Task: estimate the r2SCAN result for Sr4PdAg3 (Pmm2).
Answer: stiffness matrix element C44 20.6 GPa, stiffness matrix element C55 16.0 GPa and stiffness matrix element C66 20.2 GPa

Q: What does r2SCAN give for Pd5Au (Cmmm)?
A: The stiffness matrix element C44 is 67.6 GPa, the stiffness matrix element C55 is 71.5 GPa and the stiffness matrix element C66 is 71.7 GPa.

Task: estimate the r2SCAN result for Sc2TaCo2 (Immm).
Answer: stiffness matrix element C11 170 GPa, stiffness matrix element C12 132 GPa, stiffness matrix element C13 80.2 GPa, stiffness matrix element C22 230 GPa, stiffness matrix element C23 58.5 GPa and stiffness matrix element C33 155 GPa

Q: What does r2SCAN give for Ce2Ir7 (R-3m)?
A: The stiffness matrix element C11 is 365 GPa, the stiffness matrix element C12 is 193 GPa, the stiffness matrix element C13 is 144 GPa, the stiffness matrix element C33 is 417 GPa, the stiffness matrix element C44 is 70.2 GPa and the stiffness matrix element C14 is 17.4 GPa.